{"formula": "hafnium tin carbide MAX phase", "sg": "P63/mmc", "xc": "PBEsol", "total magnetic moment [μB/formula unit]": 0.00}